Calculated properties

| Formula | Space group | Case | Method | Heat capacity at constant volume (Cv) [MJ/(m³ K)] |
|---|---|---|---|---|
| Fe2(C2O4)(HPO4)2·2H2O | P-1 | at 300 K | r2SCAN+U+rVV10 | 2.24 |
| rhombohedral SrHf4(AsO4)6 | R-3, rhombohedral | 300 K | r2SCAN | 1.92 |